Simulation summary

Within r2SCANh, M'-LuTaO4 [P2/c] is found to have a net magnetic moment of 0.00 μB per formula unit.